DFT results

DFT (PBEsol) run on chalcopyrite SnBeP₂, temperature: 300 finished: PBEsol phonon thermal conductivity in the c direction at 300 K from the Boltzmann transport equation = 29.29 W/(m K)
Stillinger-Weber (force field) run on ordered Cd₀.₇₅Hg₀.₂₅S₀.₇₅Te₀.₂₅ (P1) finished: atomic volume = 27.0 A^3/atom